compound & space group & case & functional & remark & result \\
\hline
CuBSeS & Cc, No. 9 & Tb replacing Cu & r2SCAN with HSE06 band edges & further charges may be stable & N_unpaired (excluding 4f, q = +2) 0.00; N_unpaired (excluding 4f, q = +1) 1; N_unpaired (excluding 4f, q = 0) 0.00 \\
YMgInS4 & Imma & Tb on Y's site & r2SCAN with HSE06 band edges & - & N_unpaired (excluding 4f, q = +1) 1; N_unpaired (excluding 4f, q = 0) 0.00 \\
F6 Ho1 Na1 Rb2 & #87 & Na-site Nd (Nd_Na) & r2SCAN with HSE06 band edges & - & N_unpaired (excluding 4f, q = +2) 0.00; N_unpaired (excluding 4f, q = +1) 1; N_unpaired (excluding 4f, q = 0) 0.00; N_unpaired (excluding 4f, q = -1) 1 \\